{"compound": "SrCa₂Ga", "space_group": "#63", "method": "r²SCAN", "strontium site moment [μ_B]": 0.08, "calcium site moment [μ_B]": 0.07}
{"compound": "FeCo₆", "space_group": "#148", "method": "r²SCAN", "iron site moment [μ_B]": 2.91, "cobalt site moment [μ_B]": 2.05}
{"compound": "Cs₄TlCe₃Se₈", "space_group": "#166", "method": "r2SCAN+rVV10", "cerium site moment [μ_B]": 0.77}
{"compound": "Y2Ni9Al", "space_group": "Cmmm", "method": "r²SCAN", "yttrium site moment [μ_B]": -0.04}
{"compound": "Ba₂LaHfO₆", "space_group": "#12", "method": "r²SCAN", "lanthanum site moment [μ_B]": 0.03}
{"compound": "Ti₃CoBe₈", "space_group": "#160", "method": "r²SCAN", "cobalt site moment [μ_B]": 0.96}
{"compound": "Hf2Fe3Si", "space_group": "P63/mmc", "method": "r²SCAN", "hafnium site moment [μ_B]": -0.45, "iron site moment [μ_B]": 2.09, "silicon site moment [μ_B]": -0.04}
{"compound": "LiLa₂CrO₆", "space_group": "#2", "method": "r2SCAN+U", "chromium site moment [μ_B]": 0.77}